Simulation summary

crystal; space group; method; unit cell volume [Å³]; number of formula units Z; volume per atom [Å³]
tetragonal NbTaSr₂N₂O₄; I4, No. 79; TPSSh; 265.8; 2; 13.29